compound & symmetry & method & G$_{Hill}$ [GPa] & VRH Young's modulus [GPa] & Poisson's ratio (Voigt–Reuss–Hill average) & isotropic aggregate V$_P$ [km s⁻¹] & transverse wave speed c$_T$ in a polycrystalline solid [km s⁻¹] & Debye temperature Θ$_D$ from the average sound velocity [K] \\
\hline
LuAsSSe$_3$ & P1, no. 1 & PBEsol & 21.96 & 55.16 & 0.256 & 3.263 & 1.868 & 217.8 \\
Hf$_2$Ti$_3$Ge$_4$ & P2$_1$/c, no. 14 & PET-OMAD-S (machine-learned potential) & 80.46 & 200.2 & 0.244 & 5.174 & 3.009 & 391.0 \\